Computed values

r2SCAN with independent particles and HSE06's gap, at 633 nm run on smirnite (Bi2O2(TeO3)), gap: HSE06, wavelength: 633, thickness: 500 finished: refractive index at 633 nm (for photon energies below the direct gap) = 2.255, birefringence Δn at 633 nm for a photon energy below the direct gap = 0.059